Ru2MnSn (Fm-3m) by r²SCAN => nearest-neighbour Ru–Mn distance 2.69 Å, nearest-neighbour Ru–Sn distance 2.69 Å